First-principles data

PBEsol predicts that Zn2Sn2BiAsSb2 [P1] has a unit cell volume (8 atoms) of 241.1 Å³.

PET-OMat-S (machine-learned potential) predicts that tetragonal Pt2Zr2Ca [I4/mmm] has a unit cell volume of 234.2 Å³, a number of formula units Z of 2 and a volume per atom of 23.42 Å³.

Stillinger-Weber (force field) predicts that trigonal HgCdSeTe [P3m1] has a unit cell volume (4 atoms) of 123.6 Å³ and a volume per atom of 30.89 Å³.

r2SCAN predicts that trigonal Al2AsSb [P3m1] has a unit cell volume of 104.4 Å³, a number of atoms in the cell of 4 and a volume per atom of 26.11 Å³.